{"compound": "rhombohedral K2Sr14Ge3Te9", "space_group": "R3", "method": "r²SCAN+rVV10", "density [g/cm³]": 4.61, "energy above competing phases [meV/atom]": 43, "cohesive energy [eV/atom]": 3.75}